Calculated properties

CsAlS2 (Fddd); PBE; unit cell volume (Z = 16): 2086 Å³
Sc2Pt2Ni2ZnIn (P-4m2); r²SCAN+rVV10; unit cell volume: 123.3 Å³; number of formula units Z: 1
Na3NbSe4 (I-43m); PBEsol; unit cell volume (16 atoms): 397.5 Å³
Sr21B6N20 (P2); r2SCAN; unit cell volume (47 atoms): 859.6 Å³